DFT results

With DFT (LDA), we obtain for Janus SnSSe in P3m1 (+1% biaxial strain in the (0001) plane) a lowest optical-branch frequency at the BZ center (negative for an imaginary mode) of 152.0 cm-1.
Calculations on germanium dioxide in P42/mnm (in the OsO2 lattice) with DFT-PBE yield a lowest optical-branch frequency at the BZ center (negative for an imaginary mode) of 136.8 cm-1.
With AM05, we obtain for spinel-type lithium molybdate a lowest optical-branch frequency at the BZ center (negative for an imaginary mode) of 119.1 cm-1.
With DFT-PBE, we obtain for Ti2N2O in I4/mmm a lowest optical-branch frequency at the BZ center (negative for an imaginary mode) of 204.7 cm-1.
Calculations on GaAl2N2As in I-4m2 with DFT-PBEsol yield a lowest optical-branch frequency at the BZ center (negative for an imaginary mode) of 116.6 cm-1.
With SevenNet-0 (machine-learned potential), we obtain for ZrHf3N4 in P-6m2 a lowest optical-branch frequency at the BZ center (negative for an imaginary mode) of 78.29 cm-1.
With DFT-PBEsol, we obtain for CuBa2O2Cl in R-3m (+0.5% uniaxial strain parallel to [0001]) a lowest optical-branch frequency at the BZ center (negative for an imaginary mode) of 44.93 cm-1, an average κ_L at 300 K of 3.090 W/mK, a lattice thermal conductivity κ_⊥ (normal to c) at 300 K of 3.376 W/mK, a c-axis κ_lat at 300 K of 2.518 W/mK and a directionally averaged lattice thermal conductivity at 300 K without isotope scattering of 3.108 W/mK.
With DFT-PBEsol, we obtain for NaCl-type sodium bromide (-1% uniaxial strain parallel to [001]) a lowest optical-branch frequency at the BZ center (negative for an imaginary mode) of 135.4 cm-1.
With DFT-PBEsol, we obtain for AlBP2 in R3m (+2% uniaxial strain parallel to [11-20]) a lowest optical-branch frequency at the BZ center (negative for an imaginary mode) of 127.5 cm-1, an average κ_L at 300 K of 53.06 W/mK, a lattice thermal conductivity κ_⊥ (normal to c) at 300 K of 52.28 W/mK, a c-axis κ_lat at 300 K of 54.63 W/mK and a directionally averaged lattice thermal conductivity at 300 K without isotope scattering of 53.76 W/mK.
With DFT-PBEsol, we obtain for W3ZrN4 in Pm-3m a lowest optical-branch frequency at the BZ center (negative for an imaginary mode) of -336.9 cm-1.
Calculations on A15 V3Pt in Pm-3n with DFT-PBEsol yield a lowest optical-branch frequency at the BZ center (negative for an imaginary mode) of 92.89 cm-1.
With DFT-PBEsol, we obtain for MgHgSe2 in P-4m2 a lowest optical-branch frequency at the BZ center (negative for an imaginary mode) of 35.77 cm-1, an average κ_L at 300 K of 1.769 W/mK, a lattice thermal conductivity κ_⊥ (normal to c) at 300 K of 1.978 W/mK, a c-axis κ_lat at 300 K of 1.351 W/mK and a directionally averaged lattice thermal conductivity at 300 K without isotope scattering of 1.786 W/mK.
With DFT-r2SCAN, we obtain for Mg2Si in Fm-3m a lowest optical-branch frequency at the BZ center (negative for an imaginary mode) of 266.5 cm-1.
Calculations on InBSb2 in P-4m2 with DFT (LDA) yield a lowest optical-branch frequency at the BZ center (negative for an imaginary mode) of 43.82 cm-1.
Calculations on RhMoNbTi in F-43m with SevenNet-0 (machine-learned potential) yield a lowest optical-branch frequency at the BZ center (negative for an imaginary mode) of 75.58 cm-1.
With DFT-PBEsol, we obtain for cubic barium chloride in Fm-3m (2 GPa) a lowest optical-branch frequency at the BZ center (negative for an imaginary mode) of 150.5 cm-1, an average κ_L at 300 K of 5.304 W/mK and a directionally averaged lattice thermal conductivity at 300 K without isotope scattering of 5.378 W/mK.
Calculations on zinc-blende SiGe in F-43m (-2.4% biaxial strain in the (001) plane) with PET-OMat-S (machine-learned potential) yield a lowest optical-branch frequency at the BZ center (negative for an imaginary mode) of 410.8 cm-1, an average κ_L at 300 K of 118.5 W/mK, a lattice thermal conductivity κ_⊥ (normal to c) at 300 K of 114.8 W/mK, a c-axis κ_lat at 300 K of 125.8 W/mK and a directionally averaged lattice thermal conductivity at 300 K without isotope scattering of 161.5 W/mK.
Calculations on GaAgPtRu in F-43m (in the RuPtAgAl lattice) with DFT-PBEsol yield a lowest optical-branch frequency at the BZ center (negative for an imaginary mode) of 130.5 cm-1, an EPC constant λ of 0.396 and an electronic mean free path ℓ at 300 K of 4.623 nm.
Calculations on HfSc2SrO6 in Pmc21 with MACE-MPA-0 (machine-learned potential) yield a lowest optical-branch frequency at the BZ center (negative for an imaginary mode) of 87.88 cm-1.
Measurements on HfNiSn (F-43m) find a thermal conductivity of 7 W/(m K) (half-Heusler, MgAgAs type, 298 K). Calculations on MgAgAs-type hafnium nickel tin with PET-MAD-S 1.6 (machine-learned potential) yield a lowest optical-branch frequency at the BZ center (negative for an imaginary mode) of 169.9 cm-1, an average κ_L at 300 K of 17.80 W/mK and a directionally averaged lattice thermal conductivity at 300 K without isotope scattering of 18.32 W/mK.
With DFT (LDA), we obtain for L12 scandium trialuminide (10 GPa) a lowest optical-branch frequency at the BZ center (negative for an imaginary mode) of 281.0 cm-1.
With DFT-r2SCAN, we obtain for NbZrHf2N4 in I-4m2 a lowest optical-branch frequency at the BZ center (negative for an imaginary mode) of 86.39 cm-1.
With optB88-vdW, we obtain for V2CN in P-6m2 a lowest optical-branch frequency at the BZ center (negative for an imaginary mode) of 290.6 cm-1.
With rev-vdW-DF2, we obtain for Si2GeSn in Pmm2 (biaxial ε_∥ = +1.5%, (001) plane) a lowest optical-branch frequency at the BZ center (negative for an imaginary mode) of 75.55 cm-1.
Calculations on ZnPt in P-6m2 (on the lattice of LiPt) with DFT-PBEsol yield a lowest optical-branch frequency at the BZ center (negative for an imaginary mode) of 117.1 cm-1, a phonon-limited basal-plane resistivity at 300 K of 5.955 uOhm cm, a ρ_c (phonon-limited, 300 K) of 3.670 uOhm cm and an electronic mean free path ℓ at 300 K of 16.35 nm.
Calculations on potassium iodide in P63/mmc (3 GPa) with MACE-MPA-0 (machine-learned potential) yield a lowest optical-branch frequency at the BZ center (negative for an imaginary mode) of 63.00 cm-1.
With optB88-vdW, we obtain for MoSeTe in P63mc a lowest optical-branch frequency at the BZ center (negative for an imaginary mode) of 20.36 cm-1.
Calculations on Sc2YN3 in Immm (under uniaxial strain of +1% in the [100] direction, other dimensions fixed) with SevenNet-l3i5 (machine-learned potential) yield a lowest optical-branch frequency at the BZ center (negative for an imaginary mode) of 175.7 cm-1.
With PET-OMat-S (machine-learned potential), we obtain for SrCP2 in R-3m a lowest optical-branch frequency at the BZ center (negative for an imaginary mode) of 90.16 cm-1.
With DFT-PBEsol, we obtain for AlWC2 in P3m1 a lowest optical-branch frequency at the BZ center (negative for an imaginary mode) of 175.5 cm-1.
Calculations on Nb2AsP in P-6m2 with PET-MAD-S 1.6 (machine-learned potential) yield a lowest optical-branch frequency at the BZ center (negative for an imaginary mode) of 200.6 cm-1.
Calculations on 2H delafossite copper indium oxide with DFT-PBEsol yield a lowest optical-branch frequency at the BZ center (negative for an imaginary mode) of 36.92 cm-1, an average κ_L at 300 K of 25.61 W/mK, a lattice thermal conductivity κ_⊥ (normal to c) at 300 K of 21.64 W/mK, a c-axis κ_lat at 300 K of 33.55 W/mK and a directionally averaged lattice thermal conductivity at 300 K without isotope scattering of 26.13 W/mK.